First-principles data

Formula, Space group, Theory, Result
PuCrNaO6, C2/c, r2SCAN+U, cell volume V (36 atoms) 531.7 Å³; volume per atom 14.77 Å³
A-site-ordered perovskite Fe4Cu3CaO12, Im-3, r2SCAN+U, unit cell volume 396.0 Å³; number of atoms in the cell 40
HgRb2H4, P21/m, r²SCAN, cell volume (Z = 2) 324.4 Å³
Zr2MgSc5, P-1, r²SCAN, volume of the conventional unit cell 385.3 Å³; number of formula units Z 2
Pb2SnHfBa4O12, I4/mmm, PBEsol, unit cell volume 596.4 Å³; number of formula units Z 2
Ti2As, Pnma, r²SCAN, unit cell volume (12 atoms) 191.2 Å³; volume per atom 15.93 Å³
YRuIrB2, F222, PBE, unit-cell volume (40 atoms) 582.8 Å³; volume per atom 14.57 Å³
Ni5PdMn4, Pmmm, BEEF-vdW, cell volume (Z = 1) 127.8 Å³